r2SCAN+rVV10 run on non-crystalline SiO2-SrO (molar ratio 77:23) (remark: a learned potential made the glass; the cells have voids; this method failed its lab check; its conductivities tend to be low) finished: Allen-Feldman thermal conductivity (600 K) = 0.867 W/(m K)
r2SCAN+rVV10 run on CaAtCl (C2/m, #12) finished: electron mass within layers = 0.95 m_e, electron density of states mass = 2.7 m_e, effective density of conduction states at 300 K = 1.1e+20 per cm³, distance to the next conduction band = 0.01 eV, hole mass = 1.0 m_e, hole mass within layers = 0.70 m_e
HLE16 run on NaBrF2 (P63/mmc), at 4 GPa finished: calculated band gap = 2.15 eV
PET-OMAD-S (machine-learned potential) run on SrBa5S2Se4 (C2/m, #12) finished: volume = 33.3 Å³/atom
r2SCAN+rVV10 run on CuTl2LiTe2 (Ibam, #72) finished: band centre from the valence band top (filled shells, Te 5s) = -11.03 eV, electrons per atom (filled shells, Te 5p) = 4.7, band centre from the valence band top (filled shells, Te 5p) = -2.40 eV
r2SCAN run on SnScF7 (P21, #4) finished: mean Bader charge (Sc) = 2.32 e, mean Bader charge (Sn) = 2.89 e, mean Bader charge (F) = -0.74 e
r2SCAN run on La2MgAu4Sn3 (P-4m2) finished: resistivity times mean free path along worst axis = 27.6 ×10⁻¹⁶ Ω m²
PBEsol run on AuAg3TeSe (R3, #146), -0.8% isotropic strain within the (0001) plane finished: lowest optical phonon at the zone centre (negative if imaginary) = 52.00 cm⁻¹
r2SCAN + spin-orbit coupling run on KMgH3 (Pm-3m), holes finished: Seebeck coefficient at 600 K (doping 1e+18 per cm³) = 662 μV/K, Seebeck coefficient at 600 K (doping 1e+19 per cm³) = 464 μV/K, Seebeck coefficient at 600 K (doping 1e+20 per cm³) = 270 μV/K, Seebeck coefficient at 600 K (doping 1e+21 per cm³) = 108 μV/K
r2SCAN run on NiMnScSi2 (I-4m2, #119) finished: field gradient Vzz (Sc) = 0.27 ×10²¹ V/m², field gradient's asymmetry (Sc) = 0.03, quadrupole coupling size (Sc) = 1.46 MHz, highest NQR line (Sc) = 0.312 MHz, field gradient Vzz (Mn) = -0.82 ×10²¹ V/m², field gradient's asymmetry (Mn) = 0.19
revTPSS run on YRu2RhB2 (Cmmm) finished: density of states within about 0.2 eV of the Fermi level = 0.534 states/eV per atom
r2SCAN+rVV10 with HSE06 band edges run on Ga2TeSe4 (I4/m), Br on Se's site finished: unpaired electrons (charge +1) = 0.00, unpaired electrons (charge 0) = 1, unpaired electrons (charge -1) = 0.00
r2SCAN run on Ni2.25Fe0.75Ge (Pm-3m, #221), random solid solution finished: volume = 11.4 Å³/atom
r2SCAN+rVV10 run on BiSnInSr (Pmmm, #47) finished: reflectance (450 nm) = 74 %, reflectance (550 nm) = 75 %, reflectance (633 nm) = 76 %, reflectance (650 nm) = 76 %
r2SCAN run on AuCo2La5 (I4/mcm, #140) finished: states at the Fermi level = 0.72 per eV per atom
r2SCAN run on Ga3Ni2Sc2 (C2/m, #12) finished: mean Bader basin volume (Sc) = 11.5 Å³, mean Bader basin volume (Ni) = 16.9 Å³, mean Bader basin volume (Ga) = 17.3 Å³
r2SCAN+rVV10 run on I-42d CuInS2(110) with a Pnma NdScO3(100) overlayer finished: work of separation = 1.10 J/m², shortest distance across = 2.16 Å, interface dipole = -0.740 eV
r2SCAN+U run on In2AlVO6 (R3) finished: mean phonon frequency (In) = 170 cm-1, mean phonon frequency (Al) = 390 cm-1, mean phonon frequency (V) = 300 cm-1, mean phonon frequency (O) = 451 cm-1
rev-vdW-DF2 run on vacancy-ordered double perovskite Cs2ZrBr6 (Fm-3m) finished: volume = 35.4 Å³/atom
r2SCAN+rVV10 run on Pm-3m SrTiO3(100) with a F-43m ScNiSb(100) overlayer finished: work of separation = 1.64 J/m², shortest distance across = 1.83 Å, interface dipole = 0.0529 eV
r2SCAN with HSE06 band edges run on KCaF3 (Pnma), interstitial Ca (remark: further charges may be stable) finished: transition level above valence band (+2/+1) = 7.96 eV, transition level below conduction band (+2/+1) = 1.01 eV, transition level above valence band (+1/0) = 8.02 eV, transition level below conduction band (+1/0) = 0.94 eV
PBEsol run on NiAu2Li2 (P4/mmm, #123), periodic 1/1 multilayer finished: density = 11.26 g/cm³, mean distance to the nearest neighbour = 2.634 Å, lattice constant a = 2.752 Å, lattice constant c = 18.18 Å, mean distance from Au to its 12 nearest neighbours = 2.717 Å, mean distance from Li to its 12 nearest neighbours = 2.696 Å
r2SCAN run on InCa2Si2 (P4/mbm, #127) finished: plasma frequency = 3.82 eV, rms Fermi velocity = 6.39 ×10⁵ m/s, resistivity times mean free path = 23.2 ×10⁻¹⁶ Ω m², lowest plasma frequency = 3.02 eV, highest plasma frequency = 4.16 eV, resistivity times mean free path along best axis = 22.2 ×10⁻¹⁶ Ω m²
r2SCAN run on Sc6InAl5 (Immm) finished: width of hyperbolic range = 0.00 eV, mean interband ε2 from 800 to 2500 nm = 22